[PET-OMat-S (machine-learned potential)] tetranickel nitride (#215): unit-cell volume (5 atoms) = 53.50 Å³